DFT (r2SCAN) predicts that Cu2CdSiSe3S [Cm, #8] has an electric field gradient (EFG) Vzz at silicon nuclei of -0.33 ×10²¹ V/m², a Si-site field-gradient asymmetry parameter of 0.57, an electric field gradient (EFG) Vzz at sulfur nuclei of 9.51 ×10²¹ V/m², a S-site field-gradient asymmetry parameter of 0.15, a size of the S NMR quadrupolar coupling CQ of 16.0 MHz and a highest zero-field quadrupole resonance frequency of the S nuclei of 8.01 MHz.
r²SCAN+rVV10 gives Cs2AtBr7 [I4/mmm] an electric field gradient (EFG) Vzz at cesium nuclei of 0.32 ×10²¹ V/m², a Cs-site field-gradient asymmetry parameter of 0.00, a size of the Cs NMR quadrupolar coupling CQ of 0.026 MHz, a highest zero-field quadrupole resonance frequency of the Cs nuclei of 0.006 MHz, an electric field gradient (EFG) Vzz at astatine nuclei of -310 ×10²¹ V/m² and an At-site field-gradient asymmetry parameter of 0.00.
DFT (r2SCAN) gives Sr4AuN [I41/a] an electric field gradient (EFG) Vzz at strontium nuclei of -13.0 ×10²¹ V/m², a Sr-site field-gradient asymmetry parameter of 0.42, a size of the Sr NMR quadrupolar coupling CQ of 96.1 MHz, a highest zero-field quadrupole resonance frequency of the Sr nuclei of 15.8 MHz, an electric field gradient (EFG) Vzz at nitrogen nuclei of 1.59 ×10²¹ V/m² and a N-site field-gradient asymmetry parameter of 0.00.
DFT (r2SCAN) predicts that CaNiSi2 [P6_3/mmc, #194] has an electric field gradient (EFG) Vzz at calcium nuclei of 0.38 ×10²¹ V/m², a Ca-site field-gradient asymmetry parameter of 0.00, a size of the Ca NMR quadrupolar coupling CQ of 0.371 MHz, a highest zero-field quadrupole resonance frequency of the Ca nuclei of 0.079 MHz, an electric field gradient (EFG) Vzz at silicon nuclei of 1.10 ×10²¹ V/m² and a Si-site field-gradient asymmetry parameter of 0.00.
r²SCAN+U predicts that Sr2Fe2O5 [Fmmm] has an electric field gradient (EFG) Vzz at strontium nuclei of -5.56 ×10²¹ V/m², a Sr-site field-gradient asymmetry parameter of 0.24, a size of the Sr NMR quadrupolar coupling CQ of 41.0 MHz and a highest zero-field quadrupole resonance frequency of the Sr nuclei of 6.80 MHz.
r²SCAN+U gives rhombohedral perovskite LaNiO3 an electric field gradient (EFG) Vzz at lanthanum nuclei of 5.42 ×10²¹ V/m², a La-site field-gradient asymmetry parameter of 0.00, a size of the La NMR quadrupolar coupling CQ of 27.0 MHz, a highest zero-field quadrupole resonance frequency of the La nuclei of 5.79 MHz, an electric field gradient (EFG) Vzz at nickel nuclei of -0.34 ×10²¹ V/m² and a Ni-site field-gradient asymmetry parameter of 0.00.
DFT (r2SCAN) predicts that Ho2Zn(SO4)2(TeO3)2 [P-1, #2] has an electric field gradient (EFG) Vzz at sulfur nuclei of 1.68 ×10²¹ V/m², a S-site field-gradient asymmetry parameter of 0.69, a size of the S NMR quadrupolar coupling CQ of 2.82 MHz and a highest zero-field quadrupole resonance frequency of the S nuclei of 1.52 MHz.
DFT (r2SCAN) gives LiTlGeF6 [P312] an electric field gradient (EFG) Vzz at lithium nuclei of 0.01 ×10²¹ V/m², a Li-site field-gradient asymmetry parameter of 0.00, a size of the Li NMR quadrupolar coupling CQ of 0.0099 MHz, a highest zero-field quadrupole resonance frequency of the Li nuclei of 0.0049 MHz, an electric field gradient (EFG) Vzz at thallium nuclei of -8.97 ×10²¹ V/m² and a Tl-site field-gradient asymmetry parameter of 0.00.
DFT (r2SCAN) gives SrGa2P2 [P21/c] an electric field gradient (EFG) Vzz at strontium nuclei of 1.96 ×10²¹ V/m², a Sr-site field-gradient asymmetry parameter of 0.44, a size of the Sr NMR quadrupolar coupling CQ of 14.4 MHz and a highest zero-field quadrupole resonance frequency of the Sr nuclei of 2.37 MHz.
r²SCAN+rVV10 gives C8H12Cl6N6O2Sn [P-1, #2] an electric field gradient (EFG) Vzz at tin nuclei of 2.84 ×10²¹ V/m², a Sn-site field-gradient asymmetry parameter of 0.69, an electric field gradient (EFG) Vzz at oxygen nuclei of -13.5 ×10²¹ V/m², an O-site field-gradient asymmetry parameter of 0.54, a size of the O NMR quadrupolar coupling CQ of 8.35 MHz and a highest zero-field quadrupole resonance frequency of the O nuclei of 2.38 MHz.
DFT (r2SCAN) gives Zr3Ti3NiAs2 [P-62m] an electric field gradient (EFG) Vzz at arsenic nuclei of -2.34 ×10²¹ V/m², an As-site field-gradient asymmetry parameter of 0.00, a size of the As NMR quadrupolar coupling CQ of 17.6 MHz and a highest zero-field quadrupole resonance frequency of the As nuclei of 8.81 MHz.
r²SCAN+rVV10 predicts that C13H10BrN3O [P-1, #2] has an electric field gradient (EFG) Vzz at oxygen nuclei of -11.6 ×10²¹ V/m², an O-site field-gradient asymmetry parameter of 0.89, a size of the O NMR quadrupolar coupling CQ of 7.18 MHz, a highest zero-field quadrupole resonance frequency of the O nuclei of 1.94 MHz, an electric field gradient (EFG) Vzz at bromine nuclei of 76.1 ×10²¹ V/m² and a Br-site field-gradient asymmetry parameter of 0.04.
DFT (r2SCAN) gives Rh6In2C [P4/mmm] an electric field gradient (EFG) Vzz at indium nuclei of 0.51 ×10²¹ V/m², an In-site field-gradient asymmetry parameter of 0.00, a size of the In NMR quadrupolar coupling CQ of 9.45 MHz, a highest zero-field quadrupole resonance frequency of the In nuclei of 1.57 MHz and an electric field gradient (EFG) Vzz at carbon nuclei of 0.02 ×10²¹ V/m².
DFT (r2SCAN) predicts that YMg2Au2Ga2 [R-3m, #166] has an electric field gradient (EFG) Vzz at gallium nuclei of 11.7 ×10²¹ V/m², a Ga-site field-gradient asymmetry parameter of 0.00, a size of the Ga NMR quadrupolar coupling CQ of 48.3 MHz and a highest zero-field quadrupole resonance frequency of the Ga nuclei of 24.2 MHz.
DFT (r2SCAN) predicts that Rb2K3InPb8 [R-3m, #166] has an electric field gradient (EFG) Vzz at rubidium nuclei of 1.79 ×10²¹ V/m², a Rb-site field-gradient asymmetry parameter of 0.00, a size of the Rb NMR quadrupolar coupling CQ of 5.78 MHz, a highest zero-field quadrupole resonance frequency of the Rb nuclei of 2.89 MHz, an electric field gradient (EFG) Vzz at indium nuclei of -11.2 ×10²¹ V/m² and an In-site field-gradient asymmetry parameter of 0.00.
r²SCAN+rVV10 predicts that SrInAs [P3m1] has an electric field gradient (EFG) Vzz at strontium nuclei of 1.97 ×10²¹ V/m², a Sr-site field-gradient asymmetry parameter of 0.00, a size of the Sr NMR quadrupolar coupling CQ of 14.5 MHz, a highest zero-field quadrupole resonance frequency of the Sr nuclei of 2.42 MHz, an electric field gradient (EFG) Vzz at indium nuclei of -11.9 ×10²¹ V/m² and an In-site field-gradient asymmetry parameter of 0.00.
r²SCAN+rVV10 gives Ce4FeBi2 [I4/mmm, #139] an electric field gradient (EFG) Vzz at iron nuclei of -15.4 ×10²¹ V/m², a Fe-site field-gradient asymmetry parameter of 0.00, an electric field gradient (EFG) Vzz at bismuth nuclei of 3.24 ×10²¹ V/m², a Bi-site field-gradient asymmetry parameter of 0.00, a size of the Bi NMR quadrupolar coupling CQ of 33.1 MHz and a highest zero-field quadrupole resonance frequency of the Bi nuclei of 5.52 MHz.
DFT (r2SCAN) gives ScCo2B2C [I4/mmm, #139] an electric field gradient (EFG) Vzz at scandium nuclei of 3.27 ×10²¹ V/m², a Sc-site field-gradient asymmetry parameter of 0.00, a size of the Sc NMR quadrupolar coupling CQ of 17.4 MHz, a highest zero-field quadrupole resonance frequency of the Sc nuclei of 3.73 MHz, an electric field gradient (EFG) Vzz at cobalt nuclei of 3.11 ×10²¹ V/m² and a Co-site field-gradient asymmetry parameter of 0.00.
DFT (r2SCAN) gives Pt4Zn [I4/m, #87] an electric field gradient (EFG) Vzz at zinc nuclei of 0.74 ×10²¹ V/m², a Zn-site field-gradient asymmetry parameter of 0.00, a size of the Zn NMR quadrupolar coupling CQ of 2.19 MHz and a highest zero-field quadrupole resonance frequency of the Zn nuclei of 0.656 MHz.
r²SCAN+rVV10 predicts that NiPS [Pbcn, #60] has an electric field gradient (EFG) Vzz at nickel nuclei of -10.7 ×10²¹ V/m², a Ni-site field-gradient asymmetry parameter of 0.02, a size of the Ni NMR quadrupolar coupling CQ of 41.9 MHz, a highest zero-field quadrupole resonance frequency of the Ni nuclei of 20.9 MHz, an electric field gradient (EFG) Vzz at phosphorus nuclei of -8.17 ×10²¹ V/m² and a P-site field-gradient asymmetry parameter of 0.94.
DFT (r2SCAN) gives Sr2ZrSnO6 [Fm-3m, #225] an electric field gradient (EFG) Vzz at strontium nuclei of 0.00 ×10²¹ V/m², an electric field gradient (EFG) Vzz at zirconium nuclei of 0.00 ×10²¹ V/m², an electric field gradient (EFG) Vzz at tin nuclei of 0.00 ×10²¹ V/m², an electric field gradient (EFG) Vzz at oxygen nuclei of 3.37 ×10²¹ V/m², an O-site field-gradient asymmetry parameter of 0.00 and a size of the O NMR quadrupolar coupling CQ of 2.09 MHz.
r²SCAN+rVV10 gives Na2PaI8 [C2/m, #12] an electric field gradient (EFG) Vzz at sodium nuclei of -0.79 ×10²¹ V/m², a Na-site field-gradient asymmetry parameter of 0.62, a size of the Na NMR quadrupolar coupling CQ of 1.99 MHz and a highest zero-field quadrupole resonance frequency of the Na nuclei of 1.06 MHz.
r²SCAN+rVV10 gives Na3AlTe3 [P2_1/c, #14] an electric field gradient (EFG) Vzz at aluminum nuclei of 1.26 ×10²¹ V/m², an Al-site field-gradient asymmetry parameter of 0.83, a size of the Al NMR quadrupolar coupling CQ of 4.48 MHz and a highest zero-field quadrupole resonance frequency of the Al nuclei of 1.22 MHz.
DFT (r2SCAN) gives Ni3Ga2Al [P4/mmm, #123] an electric field gradient (EFG) Vzz at gallium nuclei of -0.63 ×10²¹ V/m², a Ga-site field-gradient asymmetry parameter of 0.00, a size of the Ga NMR quadrupolar coupling CQ of 2.60 MHz, a highest zero-field quadrupole resonance frequency of the Ga nuclei of 1.30 MHz, an electric field gradient (EFG) Vzz at aluminum nuclei of 0.44 ×10²¹ V/m² and an Al-site field-gradient asymmetry parameter of 0.00.